Calculated properties

Within r2SCAN with HSE06 band edges, antisite Cu on the Al sublattice in AgCuAl<sub>2</sub>O<sub>4</sub> in P-6m2, no. 187 (remark: further charges may be stable) is found to have a relaxation energy E<sub>rel</sub> (hole capture, initial charge -1) of 0.33 eV.